{"compound": "SrRuFeO₆", "space_group": "P312, #149", "method": "HLE17", "remark": "doubtful", "hole mass (harmonic mean over directions) [m_e]": 1.416, "largest spin moment on one atom [μB]": 2.585}
{"compound": "Zr₃RuZn₂", "space_group": "P3̄m1, #164", "method": "DFT (r2SCAN)", "states at the Fermi level [per eV per atom]": 0.39}
{"compound": "Ba₂Mg₃F₁₀", "space_group": "C2/m, #12", "system": "temperature: 300", "method": "Boltzmann equation in r2SCAN", "mean lattice thermal conductivity at 300 K by the Boltzmann equation in r2SCAN [W/(m K)]": 1.72, "lattice thermal conductivity in its worst direction at 300 K by the Boltzmann equation in r2SCAN [W/(m K)]": 1.42, "ratio of the best direction's lattice thermal conductivity to the worst's at 300 K by the Boltzmann equation in r2SCAN": 1.34, "mean width of the phonons, as a share of their frequency, in r2SCAN at 300 K [%]": 4.2, "share of the lattice thermal conductivity that is tunnelling between modes at 300 K by the Boltzmann equation in r2SCAN [%]": 39.00}
{"compound": "Na3Ba3Sb2As", "space_group": "P-62m", "method": "r2SCAN+rVV10", "volume [Å³ per atom]": 33.5}
{"compound": "Ba₄Sr₅Mn₈GeO₂₇", "space_group": "R3̄m, #166", "method": "DFT (r2SCAN)", "largest atomic moment [μB]": 2.42, "magnetisation [T]": 0.00, "lead of parallel spins over the best other order [meV per magnetic atom]": -121}
{"compound": "zinc blende Si₀.₅Ge₀.₅", "space_group": "F4̄3m, #216", "system": "Si vacancy defect complexed with C at the Si position (Vac(Si)–C(Si)), atomically ordered alloy", "method": "hybrid DFT (HSE06)", "remark": "C_Si–v_Si(-2) can rearrange into a lower defect; C_Si–v_Si can rearrange into a lower defect; C_Si(0) can rearrange into a lower defect", "binding energy (positive if they attract) (C_Si(0) + v_Si(-2) → C_Si–v_Si(-2)) [eV]": 0.23}
{"compound": "C₅H₃Cl₂HgI₂N", "space_group": "C2/c, #15", "method": "hybrid DFT (HSE06)", "computed band gap [eV]": 3.14}
{"compound": "MgIn₂S₄ (magnesium indium sulfide)", "space_group": "I4̄2m, #121", "method": "r2SCAN+rVV10", "shear modulus [GPa]": 17.6, "Young's modulus [GPa]": 45.5, "Poisson ratio": 0.30, "density [g/cm³]": 3.65, "hydrostatic bulk modulus [GPa]": 36.6, "universal anisotropy index": 2.3, "lab value": "MgIn2S4 (spinel, Fd-3m): density = 4.132 g/cm³ (X-ray density)"}
{"compound": "Ge4SnSe2Te3", "space_group": "R3m", "method": "DFT (LDA)", "computed band gap [eV]": 0.29}
{"compound": "ZrRhNiCu", "space_group": "Pmmm, #47", "system": "uniaxial [001] strain of +3%", "method": "hybrid DFT (HSE06)", "lowest optical phonon at the zone centre (negative if imaginary) [cm⁻¹]": 136.1}
{"compound": "Mg₂ZnN₂", "space_group": "C2/m, #12", "method": "DFT-PBEsol", "formation energy [eV per atom]": -0.51}
{"compound": "V6IrSi", "space_group": "Pm-3", "method": "DFT (r2SCAN)", "volume [Å³ per atom]": 13.1}